Calculated properties

tetragonal NiCuAl2 (P4/mmm) was studied in PBE, where its unit cell volume equals 50.75 Å³ and its number of atoms in the cell equals 4.
monoclinic ordered Cd0.75Zn0.25S (Cm) was studied in optB88-vdW, where its cell volume V (16 atoms) equals 393.5 Å³ and its volume per atom equals 24.60 Å³.
hexagonal K2NaBi (P63/mmc) was studied in PBE, where its volume of the unit cell (8 atoms) equals 326.6 Å³ and its volume per atom equals 40.82 Å³.
Within r2SCAN, NaY(CO3)2 (I222) is found to have a unit cell volume of 645.6 Å³, a number of atoms in the cell of 40 and a volume per atom of 16.14 Å³.